compound; space group; functional; result
CaPtAuAl5; Imm2; r2SCAN meta-GGA; "ε″ (interband, 3 eV) 17; ε″ (interband, 5 eV) 5.4"
In2CoNiSb2; R3m, rhombohedral; DFT-LDA; calculated bandgap energy 0.00 eV
BaAg2Ge2; I4/mmm, tetragonal; r2SCAN meta-GGA; "mean atoms-in-molecules (AIM) charge on Ba 1.28 e; mean atoms-in-molecules (AIM) charge on Ag -0.23 e; mean atoms-in-molecules (AIM) charge on Ge -0.41 e"
Zr2PdBe2; P4/mbm; r2SCAN meta-GGA; "C_abs/V of a small sphere in water (400–700 nm) 17 μm²/μm³; C_abs/V of a small sphere in water (700–1350 nm) 5.1 μm²/μm³"